rhombohedral InMgS2Br in R-3m
functional: r²SCAN
electron effective mass m*: 0.56 m_0

orthorhombic niobium dioxychloride (NbO2Cl) in Ama2
functional: r2SCAN, of the electrons alone, at long wavelengths
Δn: 0.299
refractive index (RI): 2.221

trigonal RbCsSeO4 in P3m1
functional: r²SCAN
ΔHf: -1.54 eV/atom

cubic SnZn6O8 in Fm-3m
functional: r²SCAN
ΔHf: -1.54 eV/atom

tetragonal NiSr2O2Br2 in I4/mmm
functional: r2SCAN linear response, mean field
molecular-field Néel point from a linear-response calculation: 385 K

orthorhombic holmium manganite
functional: r²SCAN
mass density: 7.99 g cm⁻³
decomposition energy ΔEd (compound minus competing phases): 10 meV/atom

tetragonal Os2BaP2 in I4/mmm
functional: PBEsol with the coupling to phonons
Sommerfeld coefficient: 5.73 mJ/(mol K²)

wurtzite aluminium nitride in P63mc, under biaxial strain of +2.4% in the (0001) plane, other dimensions fixed
functional: PET-OMAD-S (machine-learned potential)
energy relative to the unstrained structure: 17.81 meV/atom
average in-plane stress (σxx + σyy)/2 (tensile > 0): 10.84 GPa

trigonal ordered Ge0.25Si0.75 in P3m1, under biaxial strain of +1.6% in the (0001) plane, other dimensions fixed
functional: GW (G0W0@PBE)
calculated Eg^dir: 1.027 eV

trigonal ScIn2N3 in P-3m1
functional: GGA-PBEsol
lowest optical phonon frequency at Γ (imaginary shown as negative): 107.5 cm⁻¹

cubic PbSn3Se4 in Pm-3m
functional: B3LYP
remark: doubtful: it includes the strain energy of another functional's geometry
mixing energy relative to PbSe and SnSe in the Fm-3m structure: 16.20 meV/atom

rhombohedral AgTl2SbSe4 in R3m
functional: r2SCAN+rVV10
shear modulus G: 20 GPa
modulus of elasticity in tension: 53 GPa